Simulation summary

We ran rigid-ion Morse (force field) on Ba₄Ti₃O₁₀ (No. 64) (remark: doubtful) and found that its conventional cell volume (68 atoms) is 942.4 Å³.

We ran r²SCAN+D4 on LiCuGe₃Te₄ (No. 156) and found that its conventional cell volume is 247.5 Å³ and its number of atoms in the cell is 9.